Compound, Space group, System, Method, Remark, Result
monoclinic ZrTaNb4, #12, -, r²SCAN, "metallic, and in good metals electrons carry most of the heat", K/μ 6.29; longitudinal sound velocity vL 4.45 km/s; S-wave velocity VS 1.61 km/s; Debye-averaged speed of sound 1.83 km/s; Debye temperature (ΘD) 205 K; glass limit of κ_lat 0.60 W m-1 K-1
KLi2VS4, Ama2, -, r²SCAN+rVV10 shifted to the HSE06 gap, -, "calculated energy difference ΔE (absorption onset minus band gap) 0.20 eV; absorption threshold for vertical transitions at α = 10 μm⁻¹ 2.99 eV; linear absorption coefficient (direct transitions, 589 nm) 0.00 per μm; theoretical maximum power conversion efficiency of a 0.5 μm thick solar cell from direct absorption 9.1 %"
orthorhombic AlGeF5, #71, -, r²SCAN, -, effective mass of electrons 0.98 m_e
SrCaSe2, P4/nmm, "interstitial Se, in the growth that favours it most", r²SCAN+rVV10 with HSE06 band edges, -, formation energy with the Fermi level at midgap 1.35 eV